{"compound": "La4NiIn3", "space_group": "Pmm2", "method": "DFT-r2SCAN", "unit cell volume [Å³]": 242.9, "number of atoms in the cell": 8}
{"compound": "C4Si3V", "space_group": "No. 156", "method": "DFT-PBE", "cell volume (Z = 1) [Å³]": 86.29}
{"compound": "Al4SSeTe2", "space_group": "No. 156", "method": "MACE-MPA-0+D3(BJ) (machine-learned potential)", "cell volume [Å³]": 211.0, "number of formula units Z": 1}
{"compound": "Bi2GeZr6", "space_group": "No. 174", "method": "PET-MAD-S 1.6 (machine-learned potential)", "unit cell volume [Å³]": 206.8, "number of atoms in the cell": 9}
{"compound": "AsBi2GaTe6", "space_group": "No. 148", "method": "r2SCAN+rVV10", "unit cell volume (hexagonal axes, 60 atoms) [Å³]": 2025, "volume per atom [Å³]": 33.75}
{"compound": "Ge2MoN4", "space_group": "P63/mmc", "method": "DFT-r2SCAN", "cell volume (Z = 2) [Å³]": 160.9, "volume per atom [Å³]": 11.49}
{"compound": "AsCs8Mo3O16", "space_group": "No. 2", "method": "r2SCAN+U", "unit cell volume [Å³]": 1294, "number of formula units Z": 2}
{"compound": "wurtzite cadmium(II) telluride", "method": "Stillinger-Weber (force field)", "unit cell volume (Z = 2) [Å³]": 135.9}